Computed values

When GeSe (germanium selenide) (space group R-3m) (+2.4% shear deformation between [1-100] and [11-20]) is calculated with rVV10, the lowest optical phonon at the zone centre (negative if imaginary) is 51.03 cm⁻¹.
When Na2AgOsCl8 (space group P2/m) is calculated with r²SCAN+rVV10, the hole mass (along [101]) is 1.1 m_e, the hole mass (along b) is 1.4 m_e and the hole mass (at 3° from [10−1]) is 40 m_e.